AlN [R3m] was studied in r2SCAN, where its switching energy barrier ΔE (upper limit) equals 335 meV/atom, its upper bound on the polar well depth equals 153 meV/atom, its upper bound on the theoretical polarization switching field equals 147 MV/cm and its energy difference ΔE (non-polar reference minus polar structure) equals 153 meV/atom.
CuPd14Te [Amm2, no. 38] was studied in r2SCAN, where its formation energy from the elements equals -0.06 eV/atom.
In10N2As5PSb2 [Pm, no. 6] was studied in r2SCAN (remark: doubtful: it includes the strain energy of another functional's geometry), where its formation energy referenced to the R3m phases of In5NAs3Sb and In5NP3Sb equals 1.609 meV/atom.
Positive charge carriers (holes) in InTeBr [P21/c, no. 14] was studied in r2SCAN + spin-orbit coupling, where its thermopower S with 1e+18 carriers/cm³ at 900 K equals 645 μV K⁻¹, its thermopower S with 1e+19 carriers/cm³ at 900 K equals 448 μV K⁻¹, its thermopower S with 1e+20 carriers/cm³ at 900 K equals 258 μV K⁻¹ and its thermopower S with 1e+21 carriers/cm³ at 900 K equals 109 μV K⁻¹.
Within r2SCAN+U, CrTi2O5 [P-1] is found to have an O2 release energy of 7.93 eV per molecule and a first-step weight loss due to O2 release of 11.7 %.
Within HSE06, PrSF [P4/nmm, no. 129] is found to have a largest local magnetic moment (spin contribution) of 1.904 μ_B.
Within r2SCAN+rVV10, Pu2YK3S6 [C2/m, no. 12] is found to have an energy above the convex hull of 0.0 meV/atom, a cohesion energy of 4.80 eV/atom, a density ρ of 4.65 g cm⁻³ and a formation enthalpy with spin-orbit coupling of -2.039 eV/atom.
Within HSE06, Mn2CaP2 [P-3m1, no. 164] (uniaxial strain ε = +0.75% along [0001]) (remark: doubtful; without LO-TO splitting) is found to have a highest Γ-point phonon frequency of 274 1/cm.
Li2Cu2O9S2 [P42/m, no. 84] was studied in r2SCAN+U, where its 3d-projected electron count per Cu site in the occupied bands equals 9.2, its occupied Cu 3d band centre relative to the VBM equals -3.12 eV, its 3p-projected electron count per S site in the occupied bands equals 1.2, its occupied S 3p band centre relative to the VBM equals -6.69 eV, its 2p-projected electron count per O site in the occupied bands equals 5.0 and its occupied O 2p band centre relative to the VBM equals -3.36 eV.
FeMn2B2 [P4/mbm, no. 127] was studied in Meep, on r2SCAN, where its extinction ratio of the wire-grid polariser at a wavelength of 365 nm equals 28.6 dB and its wire-grid transmission for the passed polarisation at 365 nm equals 66 %.
laurionite-type lead hydroxyiodide was studied in r2SCAN, where its I quadrupolar coupling constant CQ (absolute value) equals 124 MHz and its frequency of the uppermost I NQR line equals 37.2 MHz.
In2NP [R3m, no. 160] was studied in PET-OMat-S (machine-learned potential), where its lowest zone-centre optic mode frequency (negative when imaginary) equals 40.14 1/cm.
Within PBEsol, In3AlGe4O14 [R-3m, no. 166] is found to have an orientationally averaged effective hole mass (harmonic average) of 2.091 m_e.
Within PET-OMat-S (machine-learned potential), Ga2Hg2Sr [P4/nmm, no. 129] ((110) biaxial strain, ε = +1%) is found to have an energy difference ΔE with respect to the unstrained lattice of 0.885 meV/atom and an average in-plane stress (σxx + σyy)/2 (tensile > 0) of 0.570 GPa.
Hf4Rh3Pt9 [Pm-3m] was studied in r2SCAN, where its magnetization M equals 0.00 μB per atom.
Within r2SCAN, a (001) slab of Ni2MgO4 [I41/amd, no. 141] (terminated by half a plane of Mg, with 2 O beneath) is found to have an average surface stress (fxx + fyy)/2 (positive in tension) of 1.5 N/m.
Within r2SCAN+U, BiCoO5As [P-1, no. 2] is found to have a second-order elastic constant C24 of 3.5 GPa, a second-order elastic constant C25 of 12.6 GPa, a second-order elastic constant C26 of 6.7 GPa, a second-order elastic constant C34 of 6.1 GPa, a second-order elastic constant C35 of -13.2 GPa and a second-order elastic constant C36 of 15.8 GPa.
Within HSE06, a (110) slab of ZnCdHg2S4 [I-42m, no. 121] (CdZnS2-terminated, with S beneath, from the bulk band edges) is found to have a surface ionization potential (IP) of 6.27 eV.
ZnAu3Y2 [Fmmm, no. 69] was studied in r2SCAN, where its bandwidth of hyperbolic dispersion equals 0.00 eV and its avg. Im ε_inter for λ from 800 to 2500 nm equals 37.
Within r2SCAN+rVV10, AgTe2Se [I4/mmm, no. 139] is found to have a Bader volume averaged over Ag sites of 20.4 Å3, a Bader volume averaged over Te sites of 28.2 Å3 and a Bader volume averaged over Se sites of 25.2 Å3.
Cs2KMnF6 [Fm-3m] was studied in r2SCAN+D3 (remark: in the listed cell's axes, as a mean over any domains of the calculated I4/mmm structure), where its elastic stiffness coefficient c11 equals 77.4 GPa, its elastic stiffness coefficient c12 equals 23.2 GPa, its elastic stiffness coefficient c13 equals 23.2 GPa, its elastic stiffness coefficient c33 equals 77.4 GPa, its elastic stiffness coefficient c44 equals 15.7 GPa and its elastic stiffness coefficient c66 equals 15.7 GPa.
WSc2C2 [C2/c, no. 15] was studied in r2SCAN, where its formation energy from the elements equals -0.57 eV/atom.
Within r2SCAN, Ca hopping between interstitial positions in zirconium silicate [I41/amd, no. 141] (zircon-type, +2 charge state) is found to have a migration barrier along [0 0 1] of 0.07 eV and an Em (3D, upper bound) of 1.78 eV.
L12 SnPt3 ((001) biaxial strain, ε = -2%) was studied in rev-vdW-DF2, where its lowest zone-centre optic mode frequency (negative when imaginary) equals 81.05 1/cm.
Within r2SCAN with HSE06 band edges, the F_O defect in strontium aluminate [P63, no. 173] (Wyckoff 6c, x = 0.09, y = 0.37, z = 0.51) is found to have a trap level Et − Ev (+/−) of 4.96 eV and a trap depth Ec − Et (+/−) of 0.87 eV.
Y2Pt3GaGe4 [P-4m2] was studied in r2SCAN, where its main component Vzz of the EFG tensor at Y equals 5.01 ×10²¹ V/m², its Y-site field-gradient asymmetry parameter equals 0.04, its main component Vzz of the EFG tensor at Ga equals -5.01 ×10²¹ V/m², its Ga-site field-gradient asymmetry parameter equals 0.00, its Ga quadrupolar coupling constant CQ (absolute value) equals 20.7 MHz and its frequency of the uppermost Ga NQR line equals 10.4 MHz.
Within r2SCAN, Au2PdO4 [P4/ncc, no. 130] is found to have a computed band gap with SOC of 0.00 eV.
SnPtTm [P-62m, no. 189] was studied in r2SCAN, where its second-order elastic constant C11 equals 213 GPa, its second-order elastic constant C12 equals 83.9 GPa, its second-order elastic constant C13 equals 92.4 GPa, its second-order elastic constant C33 equals 169 GPa and its second-order elastic constant C44 equals 70.1 GPa.
Within r2SCAN, Ca2NCl [R-3m] is found to have a magnetization M of 0.00 μB per atom.
Within MACE-MPA-0 (machine-learned potential), ZnCuPtSc [F-43m, no. 216] is found to have a bulk elastic modulus of 113 GPa.
Within r2SCAN, AuCuTeSe3 [P21/m, no. 11] is found to have a formation energy from the elements of -0.09 eV/atom.
Within r2SCAN, Gd2GeO5 [C2/c, no. 15] (for T = 300 K) is found to have a frequency at which the normalised accumulated lattice thermal conductivity for 100 nm crystallites reaches 50% of 52 1/cm and a frequency at which the normalised accumulated lattice thermal conductivity for 100 nm crystallites reaches 90% of 197 1/cm.